* GaAlNAs [P3m1]: DFT-PBEsol cell volume 64.23 Å³, number of atoms in the cell 4
* ZnCd [Fd-3m]: DFT-PBEsol cell volume V (16 atoms) 290.5 Å³
* YScAl2N4 [#166]: DFT-PBEsol unit cell volume (hexagonal axes) 504.8 Å³, number of atoms in the cell 48
* NiAs-type AlP: hybrid DFT (HSE06) unit cell volume (4 atoms) 63.59 Å³
* NaV2O4 [#12]: r2SCAN+U volume of the conventional unit cell (Z = 4) 332.6 Å³
* hexagonal InGaO3: DFT-PBEsol unit cell volume (10 atoms) 115.5 Å³
* CaCN2 [R-3m]: SevenNet-l3i5 (machine-learned potential) unit cell volume (hexagonal axes, Z = 3) 178.2 Å³
* Ag3AuIn5Sn3 [Cm]: SevenNet-0 (machine-learned potential) volume of the unit cell 616.2 Å³, number of formula units Z 2, volume per atom 25.68 Å³